Calculated properties

## HgMg3STe3 in R3m, #160
DFT (r2SCAN) results
computed lowest direct band-gap energy E_dir: 0.958 eV